Simulation summary

| formula | symmetry | system | functional | ΔV_rel(Li_i) [Å3] | Δμ_tot of the cell upon incorporation of a single Li atom [μB] |
|---|---|---|---|---|---|
| Mg2Hf3Se8 | P213 | interstitial Li | r²SCAN+rVV10 | 5.3 | 0.00 |